Calculated properties

Cs3La3TeS5 (space group Cm, monoclinic) by PBEsol → volume of the conventional unit cell 795.8 Å³, number of atoms in the cell 24
KScS2 (space group R-3m, rhombohedral) by MS1 → cell volume (hexagonal axes) 282.0 Å³, number of formula units Z 3
Sr2ZrSnO6 (space group P4/mmm, tetragonal) by AM05 → cell volume V 139.2 Å³, number of formula units Z 1
SBr (space group Aea2) by PET-OMat-S+D3(BJ) (machine-learned potential) (remark: doubtful: it relaxed to a cell whose proportions differ from the given one's by over 8%) → unit cell volume 455.6 Å³, number of formula units Z 8
CrMn2FeP4 (space group Cc) by r2SCAN → cell volume V 392.3 Å³, number of atoms in the cell 32
SrLiSn (space group P-6m2, hexagonal) by r2SCAN+SOC → unit cell volume (Z = 1) 85.47 Å³, volume per atom 28.49 Å³
natrolite (Na2Al2Si3O10·2H2O) by r2SCAN → volume of the conventional unit cell 2236 Å³, number of formula units Z 8
Y2NiSiO6 (space group P2_1, monoclinic) by r2SCAN+U → unit cell volume 244.6 Å³, number of atoms in the cell 20
LaAu2Si2 (space group I4/mmm, tetragonal) by r2SCAN → cell volume 195.9 Å³, number of atoms in the cell 10
HgBi2 (space group P-3m1, trigonal) by HSE06 → unit cell volume (Z = 1) 103.2 Å³, volume per atom 34.39 Å³
Na4HF3 (space group Pm-3m, cubic) by PBEsol → volume of the conventional unit cell (Z = 1) 101.1 Å³
SrHF (space group P4/nmm, tetragonal) by r2SCAN → conventional cell volume 98.86 Å³, number of formula units Z 2
GeO2 (space group Pnma) by PET-OMAD-S (machine-learned potential) → volume of the conventional unit cell (12 atoms) 145.9 Å³
HfNb4N5 (space group I4/m, tetragonal) by r2SCAN+SOC → conventional cell volume (20 atoms) 219.8 Å³
Zr6Ti3VAg2 (space group I4mm, tetragonal) by PBEsol → volume of the conventional unit cell 458.8 Å³, number of atoms in the cell 24
CdHgZnTe3 (space group P3m1, trigonal) by Stillinger-Weber (force field) → cell volume V 191.1 Å³, number of atoms in the cell 6, volume per atom 31.86 Å³
Lu2O (space group P-3m1, trigonal) by SevenNet-l3i5 (machine-learned potential) → unit cell volume 50.77 Å³, number of atoms in the cell 3, volume per atom 16.92 Å³
Cs2Rb6Pd (space group P-3m1) by r2SCAN+rVV10 → unit cell volume 720.7 Å³, number of atoms in the cell 9
Na8Ti3SnO12 (space group C2) by PBEsol → unit cell volume (Z = 2) 539.4 Å³
ScNb5C6 (space group C2/m, monoclinic) by r2SCAN → unit cell volume 272.6 Å³, number of formula units Z 2, volume per atom 11.36 Å³
Ca3Pd7Sb4 (space group C2/m, monoclinic) by r2SCAN → cell volume V 574.6 Å³, number of formula units Z 2, volume per atom 20.52 Å³
Ru2SiO7 (space group P2, monoclinic) by r2SCAN+rVV10 → unit cell volume (Z = 8) 932.8 Å³
Zr3Ga3C5 (space group P6_3/mmc, hexagonal) by r2SCAN → cell volume (22 atoms) 276.1 Å³, volume per atom 12.55 Å³
NbAl12 (space group Im-3, cubic) by PET-OMAD-S (machine-learned potential) → unit cell volume (26 atoms) 439.0 Å³
Ta3PoI7 (space group P3m1, trigonal) by r2SCAN+rVV10 → unit-cell volume (Z = 1) 358.9 Å³
CsRbMg2Bi2 (space group P4mm, tetragonal) by r2SCAN-L → volume of the unit cell 223.0 Å³, number of formula units Z 1, volume per atom 37.16 Å³
AgLi2LaP2 (space group P-3m1, trigonal) by PET-OMat-S+D3(BJ) (machine-learned potential) → conventional cell volume 103.6 Å³, number of atoms in the cell 6, volume per atom 17.26 Å³
LaSeF (space group P6_3/mmc, hexagonal) by PET-OMat-S (machine-learned potential) → volume of the conventional unit cell 128.8 Å³, number of atoms in the cell 6, volume per atom 21.47 Å³
TlFeCl6 (space group R-3, rhombohedral) by r2SCAN → unit cell volume (hexagonal axes) 571.6 Å³, number of atoms in the cell 24
IrPtPdSi3 (space group P4mm, tetragonal) by LDA → cell volume 81.51 Å³, number of formula units Z 1
Fe3Al4Sn6 (space group P63/mmc) by PBE → cell volume 488.0 Å³, number of atoms in the cell 26
Nb3MoN4 (space group Pmm2, orthorhombic) by PET-OMat-S (machine-learned potential) → volume of the unit cell (Z = 1) 86.84 Å³, volume per atom 10.85 Å³